formula	symmetry	method	remark	result
ScAlN2	C2/m	MS1	-	unit cell volume 187.4 Å³; number of formula units Z 4
Zr3NbGa2C2	P3m1	PET-OMAD-S (machine-learned potential)	-	volume of the unit cell (Z = 1) 127.0 Å³
RhHg₂ intermetallic	P4/mmm, tetragonal	PBE	-	unit cell volume 65.88 Å³; number of formula units Z 1
gadolinium hafnium niobium oxide (GdHf₆NbO₁₆)	P1, triclinic	r²SCAN	-	volume of the conventional unit cell 285.6 Å³; number of atoms in the cell 24
palladium platinum selenide (PdPt₂Se₄)	Fd3̄m, cubic	r²SCAN	-	conventional cell volume (Z = 8) 1175 Å³
Pb4SSeTe2	P2/m	MACE-MPA-0 (machine-learned potential)	-	cell volume 256.3 Å³; number of formula units Z 1; volume per atom 32.03 Å³
gold tin antimonide (Au₄SnSb)	P4mm, tetragonal	r²SCAN	doubtful: it relaxed to a cell whose proportions differ from the given one's by over 8%	volume of the conventional unit cell 125.3 Å³; number of formula units Z 1; volume per atom 20.88 Å³
LaAg₃Al₂ intermetallic	Cmmm, orthorhombic	PET-MAD-S 1.6 (machine-learned potential)	-	volume of the unit cell 240.1 Å³; number of formula units Z 2
iridium antimonide (IrSb)	P6₃/mmc, hexagonal	r²SCAN	-	volume of the conventional unit cell (Z = 2) 78.16 Å³; volume per atom 19.54 Å³
InGa5P6	Pmm2	PBEsol	-	cell volume (Z = 1) 250.8 Å³
ClF₆LaTi	P2₁/m, monoclinic	r²SCAN	-	unit-cell volume 291.4 Å³; number of formula units Z 2
Ba₂Pd₃Ga intermetallic	Pmm2, orthorhombic	BEEF-vdW	-	unit cell volume 165.8 Å³; number of formula units Z 1
bismuth(III) sulfide (Bi₂S₃)	R3̄m, rhombohedral	PBE+D3(BJ)	-	cell volume V (hexagonal axes) 381.8 Å³; number of formula units Z 3
lithium orthotantalate (Li₃TaO₄)	I4̄2m, tetragonal	HSE06	-	cell volume V 182.6 Å³; number of atoms in the cell 16
orthorhombic nickel germanide	Pnma, orthorhombic	PBE	-	conventional cell volume 109.6 Å³; number of atoms in the cell 8
Li5AgIn2Al4Se12	I-4	HSE06	-	unit cell volume 1177 Å³; number of atoms in the cell 48